Computed values

Q: What does r²SCAN+U give for RbNa2MoO4 (I-42m)?
A: The mean Rb Bader volume is 25.4 Å3, the mean Na Bader volume is 9.3 Å3, the mean Mo Bader volume is 12.8 Å3 and the mean O Bader volume is 19.1 Å3.